We ran r2SCAN on orthorhombic Ba<sub>8</sub>Au<sub>3</sub>N (C222) and found that its bulk modulus is 14 GPa.
We ran PET-OMat-S (machine-learned potential) on triclinic Ga<sub>2</sub>Sb<sub>2</sub>Te<sub>5</sub>Se (P1) and found that its bulk modulus is 16 GPa.
When tetragonal InAl<sub>2</sub>P<sub>2</sub>Bi (I-4m2) is calculated with PET-OMat-S (machine-learned potential), the bulk modulus is 56 GPa.
We ran r2SCAN+rVV10 on tetragonal LiSc<sub>4</sub>GeTe<sub>4</sub> (I4/m) and found that its bulk modulus is 57 GPa.
When rhombohedral Ca<sub>3</sub>Te<sub>2</sub> (R-3m) is calculated with r2SCAN+rVV10, the bulk modulus is 31 GPa.
We ran HSE06 on trigonal Ca<sub>3</sub>Se<sub>2</sub>Te (P-3m1) and found that its bulk modulus is 47 GPa.
We ran r2SCAN on orthorhombic CsRe<sub>2</sub>O<sub>6</sub> (Cmmm) and found that its bulk modulus is 97 GPa.
When orthorhombic Fe<sub>5</sub>Al<sub>3</sub> (Cmmm) is calculated with PET-OMat-S (machine-learned potential), the bulk modulus is 138 GPa.
We ran r2SCAN on hexagonal Zr<sub>5</sub>Pb<sub>3</sub>Te (P6<sub>3</sub>/mcm) and found that its bulk modulus is 102 GPa.
When trigonal PbSn<sub>2</sub>Te<sub>3</sub> (P-3m1) is calculated with r2SCAN, the bulk modulus is 43 GPa.
When tetragonal Ta<sub>8</sub>Fe (I4/mmm) is calculated with r2SCAN, the bulk modulus is 193 GPa.
When Ni2BC (C2/m) (2 + 2 superlattice) is calculated with PBEsol, the bulk modulus is 244 GPa.
We ran r2SCAN on tetragonal Sc<sub>2</sub>ZrCu (P4/mmm) and found that its bulk modulus is 80 GPa.
We ran r2SCAN+rVV10 on monoclinic HgAsP (C2) and found that its bulk modulus is 34 GPa.
We ran PET-OMat-S (machine-learned potential) on monoclinic niobium diarsenide (C2/m) (started as C2/m) and found that its bulk modulus is 110 GPa.
When tetragonal Fe<sub>4</sub>Co<sub>3</sub>Ir (P4/mmm) is calculated with r2SCAN, the bulk modulus is 207 GPa.
We ran r2SCAN on C14 Laves phase DyRe<sub>2</sub> and found that its bulk modulus is 217 GPa.
When monoclinic Sr<sub>5</sub>Ag<sub>2</sub>Bi<sub>5</sub> (C2/m) is calculated with r2SCAN+rVV10, the bulk modulus is 38 GPa.
We ran r2SCAN on tetragonal HfNbMo<sub>2</sub> (P4/mmm) and found that its bulk modulus is 190 GPa.
When tetragonal MgAgGa<sub>2</sub> (I4/mmm) is calculated with r2SCAN, the bulk modulus is 66 GPa.
When Ho5BeS4 (I4/m) is calculated with r2SCAN+rVV10, the bulk modulus is 93 GPa.
When Mn2Fe (Cm) is calculated with r2SCAN, the bulk modulus is 95 GPa.
We ran PBEsol on tetragonal vanadium monoxide (P4/nmm) and found that its bulk modulus is 246 GPa.
We ran HSE06 on cubic La<sub>6</sub>AlInC<sub>2</sub> (Fm-3m) and found that its bulk modulus is 59 GPa.